When a strontium vacancy (VSr) in BaSrAg2Te2F2 (space group P4mm, no. 99) (in the growth that favours it most) is calculated with r²SCAN with HSE06 band edges (remark: further charges may be stable), the formation energy with Fermi level at valence band top (charge -2) is 2.15 eV.
When lanthanum incorporated on the radium sublattice (LaRa) in radium strontium selenide Ra2SrSe3 (space group P-3m1, no. 164) (in the growth that favours it most) is calculated with r²SCAN+rVV10 with HSE06 band edges (remark: further charges may be stable), the formation energy with Fermi level at valence band top (charge +1) is -2.27 eV.
When a nitrogen vacancy (VN) in magnesium boronitride (space group P6_3/mmc, no. 194) (site 2c at 1/3 2/3 0.25, in the growth that favours it most) is calculated with r²SCAN with HSE06 band edges (remark: further charges may be stable), the formation energy with Fermi level at valence band top (charge +3) is -0.48 eV, the formation energy with Fermi level at valence band top (charge +2) is -1.13 eV, the formation energy with Fermi level at valence band top (charge +1) is -0.78 eV and the formation energy with Fermi level at valence band top (charge 0) is 1.68 eV.
When magnesium incorporated on the copper sublattice (MgCu) in copper indium aluminum sulfide Cu2InAlS4 (space group I-4, no. 82) (site 2c at 0 0.5 0.25, in the growth that favours it most) is calculated with r²SCAN with HSE06 band edges, the formation energy with Fermi level at valence band top (charge +1) is -0.68 eV, the formation energy with Fermi level at valence band top (charge 0) is 1.35 eV and the formation energy with Fermi level at valence band top (charge -1) is 4.05 eV.
We ran r²SCAN with HSE06 band edges on a selenium-on-sulfur antisite defect (SeS) in CuAlSeS (space group I2_12_12_1, no. 24) (in the growth that favours it most) and found that its formation energy with Fermi level at valence band top (charge 0) is -0.02 eV.
When Ge vacancy in Ge4Te3Se (space group R3m) (site 9b at 0.16 0.84 0.33, in the growth that favours it most) is calculated with r²SCAN+rVV10 with HSE06 band edges (remark: Its formation energy is below zero at every Fermi level, so either the crystal takes up this defect in bulk, or a competing phase that would limit it isn't listed), the formation energy with Fermi level at valence band top (charge 0) is -0.52 eV, the formation energy with Fermi level at valence band top (charge -1) is -0.52 eV and the formation energy with Fermi level at valence band top (charge -2) is -0.52 eV.
When fluorine incorporated on the oxygen sublattice (FO) in Sr2MgTeO6 (space group C2/m, no. 12) (site 8j at 0.02 0.26 0.28, in the growth that favours it most) is calculated with r²SCAN with HSE06 band edges (remark: further charges may be stable), the formation energy with Fermi level at valence band top (charge +1) is -1.62 eV, the formation energy with Fermi level at valence band top (charge 0) is 2.06 eV and the formation energy with Fermi level at valence band top (charge -1) is 5.61 eV.
We ran r²SCAN with HSE06 band edges on an oxygen interstitial (O_i) in titanium tin oxide TiSn2O4 (space group P4_2/mbc, no. 135) (in the growth that favours it most) (remark: further charges may be stable) and found that its formation energy with Fermi level at valence band top (charge 0) is 2.02 eV and its formation energy with Fermi level at valence band top (charge -2) is 4.10 eV.
We ran r²SCAN+rVV10 with HSE06 band edges on chlorine incorporated on the sulfur sublattice (ClS) in Sb2AsS2 (space group C2/m, no. 12) (site 4i at 0.2 0 0.74, in the growth that favours it most) (remark: further charges may be stable) and found that its formation energy with Fermi level at valence band top (charge +1) is 0.07 eV and its formation energy with Fermi level at valence band top (charge 0) is 0.71 eV.
When lanthanum incorporated on the barium sublattice (LaBa) in BaYCuTe2Se (space group Cmcm, no. 63) (in the growth that favours it most) is calculated with r²SCAN+rVV10 with HSE06 band edges, the formation energy with Fermi level at valence band top (charge +1) is -0.17 eV and the formation energy with Fermi level at valence band top (charge 0) is 1.07 eV.
When an antimony vacancy (VSb) in SnSb2Te4 (space group R-3m, no. 166) (in the growth that favours it most) is calculated with r²SCAN+rVV10 with HSE06 band edges, the formation energy with Fermi level at valence band top (charge 0) is 0.25 eV, the formation energy with Fermi level at valence band top (charge -1) is 0.25 eV, the formation energy with Fermi level at valence band top (charge -2) is 0.26 eV and the formation energy with Fermi level at valence band top (charge -3) is 0.27 eV.
When a mercury-on-silver antisite defect (HgAg) in AgCuHgSiS4 (space group I-4, no. 82) (in the growth that favours it most) is calculated with r²SCAN with HSE06 band edges, the formation energy with Fermi level at valence band top (charge +1) is -0.60 eV, the formation energy with Fermi level at valence band top (charge 0) is 0.84 eV and the formation energy with Fermi level at valence band top (charge -1) is 2.62 eV.
When an interstitial hydrogen atom (H_i) in cadmium tin fluoride CdSnF6 (space group R-3, no. 148) (in the growth that favours it most) is calculated with r²SCAN with HSE06 band edges (remark: further charges may be stable), the formation energy with Fermi level at valence band top (charge +1) is -3.41 eV and the formation energy with Fermi level at valence band top (charge -1) is 7.80 eV.
When fluorine incorporated on the oxygen sublattice (FO) in barium tetragermanate (space group P321, no. 150) (site 6g at 0.11 0.79 0.69, in the growth that favours it most) is calculated with r²SCAN with HSE06 band edges (remark: The perfect crystal gains by a distortion that a defect or a carrier set off in another calculation, so it is probably unstable at 0 K, and these numbers are for the undistorted form), the formation energy with Fermi level at valence band top (charge +1) is -2.21 eV and the formation energy with Fermi level at valence band top (charge -1) is 5.54 eV.
We ran r²SCAN+rVV10 with HSE06 band edges on a germanium vacancy (VGe) in PdGeO4 (space group C2/m, no. 12) (in equilibrium with the phases into which the crystal would decompose) and found that its formation energy with Fermi level at valence band top (charge +2) is 3.50 eV, its formation energy with Fermi level at valence band top (charge +1) is 3.72 eV, its formation energy with Fermi level at valence band top (charge 0) is 4.54 eV, its formation energy with Fermi level at valence band top (charge -1) is 6.40 eV, its formation energy with Fermi level at valence band top (charge -2) is 8.91 eV and its formation energy with Fermi level at valence band top (charge -3) is 11.91 eV.
We ran r²SCAN with HSE06 band edges on arsenic incorporated on the selenium sublattice (AsSe) in thallium platinum selenide TlPt2Se3 (space group P-3m1, no. 164) (in the growth that favours it most) and found that its formation energy with Fermi level at valence band top (charge +1) is 0.81 eV, its formation energy with Fermi level at valence band top (charge 0) is 0.81 eV and its formation energy with Fermi level at valence band top (charge -1) is 1.04 eV.
When manganese incorporated on the copper sublattice (MnCu) in Cu2SiS3 (space group Cmc2_1, no. 36) (in the growth that favours it most) is calculated with r²SCAN with HSE06 band edges (remark: further charges may be stable), the formation energy with Fermi level at valence band top (charge 0) is 1.51 eV.
We ran r²SCAN with HSE06 band edges on an oxygen vacancy (VO) in γ-YDS (site 2a at 0 0 0, in the growth that favours it most) (remark: further charges may be stable) and found that its formation energy with Fermi level at valence band top (charge +2) is -6.23 eV and its formation energy with Fermi level at valence band top (charge 0) is 1.38 eV.
We ran r²SCAN+rVV10 with HSE06 band edges on a sodium-on-potassium antisite defect (NaK) in potassium sodium tin phosphide K3Na2SnP3 (space group Cmce, no. 64) (site 8f at 0 0.24 0.18, in the growth that favours it most) and found that its formation energy with Fermi level at valence band top (charge +2) is 0.31 eV, its formation energy with Fermi level at valence band top (charge +1) is 0.03 eV, its formation energy with Fermi level at valence band top (charge 0) is 0.14 eV, its formation energy with Fermi level at valence band top (charge -1) is 2.38 eV and its formation energy with Fermi level at valence band top (charge -2) is 4.67 eV.
We ran r²SCAN+rVV10 with HSE06 band edges on strontium incorporated on the indium sublattice (SrIn) in indium(III) phosphide (in the growth that favours it most) and found that its formation energy with Fermi level at valence band top (charge +1) is 2.38 eV, its formation energy with Fermi level at valence band top (charge 0) is 2.57 eV and its formation energy with Fermi level at valence band top (charge -1) is 3.04 eV.
When a carbon vacancy (VC) in scandium carbide Sc4C3 (space group I-43d, no. 220) (in the growth that favours it most) is calculated with r²SCAN with HSE06 band edges (remark: further charges may be stable), the formation energy with Fermi level at valence band top (charge +3) is 0.97 eV, the formation energy with Fermi level at valence band top (charge +2) is 0.35 eV, the formation energy with Fermi level at valence band top (charge +1) is 1.09 eV and the formation energy with Fermi level at valence band top (charge 0) is 1.97 eV.
When a tin-on-magnesium antisite defect (SnMg) in magnesium beryllium tin arsenide MgBeSn2As4 (space group I-4, no. 82) (in the growth that favours it most) is calculated with r²SCAN+rVV10 with HSE06 band edges (remark: further charges may be stable), the formation energy with Fermi level at valence band top (charge +2) is -0.80 eV and the formation energy with Fermi level at valence band top (charge +1) is 0.32 eV.
When a fluorine vacancy (VF) in strontium hexafluorozirconate (space group Cmme, no. 67) (site 16o at 0.19 0.13 0.74, in the growth that favours it most) is calculated with r²SCAN with HSE06 band edges, the formation energy with Fermi level at valence band top (charge +1) is -5.96 eV, the formation energy with Fermi level at valence band top (charge 0) is 0.35 eV and the formation energy with Fermi level at valence band top (charge -1) is 8.70 eV.
We ran r²SCAN with HSE06 band edges on a chlorine-on-sulfur antisite defect (ClS) in AgBiSCl2 (space group Cmcm, no. 63) (in the growth that favours it most) (remark: further charges may be stable) and found that its formation energy with Fermi level at valence band top (charge +1) is -0.77 eV and its formation energy with Fermi level at valence band top (charge -1) is 2.65 eV.
When chromium incorporated on the gallium sublattice (CrGa) in ordered Ga0.5Al0.5N (space group P3m1, no. 156) (in the growth that favours it most) is calculated with r²SCAN with HSE06 band edges, the formation energy with Fermi level at valence band top (charge +3) is -1.42 eV, the formation energy with Fermi level at valence band top (charge +2) is -1.42 eV, the formation energy with Fermi level at valence band top (charge +1) is -0.99 eV, the formation energy with Fermi level at valence band top (charge 0) is 1.70 eV, the formation energy with Fermi level at valence band top (charge -1) is 5.43 eV and the formation energy with Fermi level at valence band top (charge -2) is 10.08 eV.
We ran r²SCAN with HSE06 band edges on an interstitial hydrogen atom (H_i) in Ag3AuSeS (space group I2_13, no. 199) (in the growth that favours it most) and found that its formation energy with Fermi level at valence band top (charge +1) is 0.68 eV, its formation energy with Fermi level at valence band top (charge 0) is 1.68 eV and its formation energy with Fermi level at valence band top (charge -1) is 3.03 eV.
We ran r²SCAN with HSE06 band edges on a silver vacancy (VAg) in lanthanum silver oxysulfide (space group P4/nmm, no. 129) (in the growth that favours it most) (remark: The perfect crystal gains by a distortion that a defect or a carrier set off in another calculation, so it is probably unstable at 0 K, and these numbers are for the undistorted form) and found that its formation energy with Fermi level at valence band top (charge 0) is 0.88 eV and its formation energy with Fermi level at valence band top (charge -1) is 0.90 eV.
We ran r²SCAN with HSE06 band edges on an interstitial hydrogen atom (H_i) in magnesium cadmium oxide Mg5CdO6 (space group C2/m, no. 12) (in the growth that favours it most) and found that its formation energy with Fermi level at valence band top (charge +1) is -0.59 eV and its formation energy with Fermi level at valence band top (charge -1) is 7.28 eV.
We ran r²SCAN+rVV10 with HSE06 band edges on N on S's site in kermesite (Sb2OS2) (space group P-1) (site 2i at 0.49 0.31 0.2, in the growth that favours it most) (remark: further charges may be stable) and found that its formation energy with Fermi level at valence band top (charge 0) is 3.06 eV and its formation energy with Fermi level at valence band top (charge -1) is 3.28 eV.
We ran r²SCAN with HSE06 band edges on a tin vacancy (VSn) in Cd2SnSiP4 (space group I-4, no. 82) (in the growth that favours it most) (remark: further charges may be stable) and found that its formation energy with Fermi level at valence band top (charge +3) is 1.65 eV, its formation energy with Fermi level at valence band top (charge +2) is 0.97 eV, its formation energy with Fermi level at valence band top (charge +1) is 1.70 eV, its formation energy with Fermi level at valence band top (charge 0) is 2.48 eV, its formation energy with Fermi level at valence band top (charge -1) is 4.20 eV and its formation energy with Fermi level at valence band top (charge -2) is 5.99 eV.
We ran r²SCAN with HSE06 band edges on a sulfur interstitial (S_i) in thallium tantalum sulfide TlTaS3 (space group Pnma, no. 62) (in the growth that favours it most) (remark: further charges may be stable) and found that its formation energy with Fermi level at valence band top (charge +4) is -1.15 eV, its formation energy with Fermi level at valence band top (charge +3) is -0.77 eV, its formation energy with Fermi level at valence band top (charge +2) is -0.35 eV, its formation energy with Fermi level at valence band top (charge +1) is 0.66 eV and its formation energy with Fermi level at valence band top (charge 0) is 1.16 eV.
We ran r²SCAN with HSE06 band edges on a tin-on-calcium antisite defect (SnCa) in calcium tin fluoride CaSnF6 (space group R-3, no. 148) (in the growth that favours it most) (remark: further charges may be stable) and found that its formation energy with Fermi level at valence band top (charge +2) is -8.61 eV, its formation energy with Fermi level at valence band top (charge +1) is -3.97 eV and its formation energy with Fermi level at valence band top (charge 0) is 0.26 eV.